We ran HSE06 on Ba3Ga3Ge2O14Sb (P321) and found that its unit cell volume (23 atoms) is 336.7 Å³. We ran HSE06 on Se2Zr3 (Fmmm) and found that its unit cell volume is 445.6 Å³ and its number of formula units Z is 4. When CHfNTi (R3m) is calculated with MACE-MPA-0 (machine-learned potential), the unit cell volume (hexagonal axes, Z = 3) is 132.0 Å³ and the volume per atom is 11.00 Å³. When Na2Se4SnZn (I-42m) is calculated with PET-OMat-S (machine-learned potential), the unit cell volume (16 atoms) is 475.0 Å³. We ran r²SCAN on Li4S7Ta2 (C2/m) and found that its unit cell volume is 501.8 Å³ and its number of atoms in the cell is 26. We ran PBEsol on CdSe (Fm-3m) and found that its unit cell volume (Z = 4) is 179.0 Å³. We ran r²SCAN on CaPdSc (P4/nmm) and found that its unit cell volume (6 atoms) is 150.5 Å³. When GaY (Cmcm) is calculated with optB86b-vdW, the unit cell volume (8 atoms) is 188.2 Å³. We ran PBE on MgNa2O6Si2 (R-3) and found that its unit cell volume (hexagonal axes, Z = 3) is 409.4 Å³. When NbO8Sc2Ta (I-4) is calculated with PBE, the unit cell volume is 268.5 Å³ and the number of formula units Z is 2. When CuP2Ti6 (P-62m) is calculated with PBEsol, the unit cell volume (9 atoms) is 131.2 Å³ and the volume per atom is 14.58 Å³. When ClSe2 (C2/m) is calculated with LDA, the unit cell volume is 284.5 Å³, the number of formula units Z is 4 and the volume per atom is 23.71 Å³. When Fe3Ge2Si10Zr3 (P2) is calculated with PBE, the unit cell volume is 265.1 Å³ and the number of atoms in the cell is 18. When AlHf2N (R-3m) is calculated with PBEsol, the unit cell volume (hexagonal axes) is 185.8 Å³ and the number of formula units Z is 3. When Cd4SSeTe2 (Cm) is calculated with PBEsol+D3(BJ), the unit cell volume is 473.4 Å³, the number of atoms in the cell is 16 and the volume per atom is 29.58 Å³. We ran r²SCAN on AsBa2LaO6 (Fm-3m) and found that its unit cell volume is 595.2 Å³ and its number of formula units Z is 4. When Cl2Ga2O4Sn (C2/m) is calculated with r2SCAN+rVV10, the unit cell volume (18 atoms) is 307.4 Å³. We ran PBEsol on AlP2Sb (P3m1) and found that its unit cell volume (4 atoms) is 101.1 Å³. When CsLaTe2 (R3m) is calculated with PBEsol, the unit cell volume (hexagonal axes) is 501.0 Å³, the number of atoms in the cell is 12 and the volume per atom is 41.75 Å³. We ran PBEsol on W2Au10Zn3Pd (Amm2) and found that its unit cell volume is 514.8 Å³ and its number of formula units Z is 2. We ran r²SCAN on B3O8ScSi (P2_1/c) and found that its unit cell volume is 465.4 Å³, its number of atoms in the cell is 52 and its volume per atom is 8.950 Å³. We ran SevenNet-0 (machine-learned potential) on MnNb8 (I4/mmm) and found that its unit cell volume is 316.0 Å³ and its number of formula units Z is 2. When HgRbS3Y (P2_1/m) is calculated with r2SCAN+rVV10, the unit cell volume (12 atoms) is 334.7 Å³. When GaInY6Zn4 (C2/m) is calculated with PET-OMAD-S (machine-learned potential), the unit cell volume is 539.4 Å³, the number of atoms in the cell is 24 and the volume per atom is 22.47 Å³. When Ir2Ru3Sc6 (Immm) is calculated with LDA, the unit cell volume (22 atoms) is 370.5 Å³. We ran r²SCAN on Ba2BiIrO6 (R-3) and found that its unit cell volume (hexagonal axes) is 458.4 Å³ and its number of atoms in the cell is 30. We ran r2SCAN+rVV10 on SnH6C2P2O6 (R-3) and found that its unit cell volume (hexagonal axes) is 612.5 Å³ and its number of formula units Z is 3. When stannite Cu2Se4SnZn is calculated with PBE, the unit cell volume (Z = 2) is 383.5 Å³. When Ni3S4Zn (P-43m) is calculated with WC, the unit cell volume is 126.0 Å³, the number of atoms in the cell is 8 and the volume per atom is 15.75 Å³. We ran r²SCAN on HfVSi (Pnma) and found that its unit cell volume is 190.0 Å³ and its number of atoms in the cell is 12. We ran LDA on TiMoSe4 (Cm) and found that its unit cell volume is 236.2 Å³ and its number of formula units Z is 2. When CaN6 (Fddd) is calculated with SevenNet-l3i5 (machine-learned potential), the unit cell volume is 768.8 Å³ and the number of formula units Z is 8.